First-principles data

- trigonal SrFeTeO6 (P-31c): r²SCAN+U convex hull distance ΔE_hull 18 meV atom⁻¹, mass density 4.92 g/cm³, formation energy with SOC -1.821 eV atom⁻¹
- monoclinic Ca3Th2HfP6 (C2/m): r²SCAN convex hull distance ΔE_hull 31 meV atom⁻¹, cohesive energy 5.28 eV atom⁻¹, mass density 5.43 g/cm³, formation energy with SOC -1.543 eV atom⁻¹
- triclinic C2H8NNaO6P2 (P-1): r²SCAN+rVV10 convex hull distance ΔE_hull 82 meV atom⁻¹, cohesive energy 4.40 eV atom⁻¹, mass density 2.04 g/cm³
- NaLiFeCl4 (Imma): r²SCAN+U convex hull distance ΔE_hull 44 meV atom⁻¹, mass density 2.44 g/cm³
- triclinic ZrTe2At2 (P-1): r²SCAN+rVV10 convex hull distance ΔE_hull 16 meV atom⁻¹, mass density 6.83 g/cm³, formation energy with SOC -0.647 eV atom⁻¹
- Ti2Ni2RhIrAl2 (P-4m2): r²SCAN convex hull distance ΔE_hull 8 meV atom⁻¹, cohesive energy 5.65 eV atom⁻¹, mass density 8.66 g/cm³, formation energy with SOC -0.845 eV atom⁻¹
- monoclinic HfTiCo2Bi2 (Pm): r²SCAN convex hull distance ΔE_hull 8 meV atom⁻¹, cohesive energy 4.47 eV atom⁻¹, mass density 11.3 g/cm³, formation energy with SOC -0.243 eV atom⁻¹
- orthorhombic Cs2Au2SeS (Amm2): r²SCAN+rVV10 convex hull distance ΔE_hull 1 meV atom⁻¹, cohesive energy 3.37 eV atom⁻¹, mass density 6.35 g/cm³, formation energy with SOC -0.859 eV atom⁻¹